Compound & Space group & Case & Method & Surface ionization energy [eV] \\
\hline
MgCd$_{7}$Te$_{8}$ (100) & F$\bar{4}$3m & half a plane of Cd termination above 4 Te, from the bulk band edges & r2SCAN+rVV10 & 5.42 \\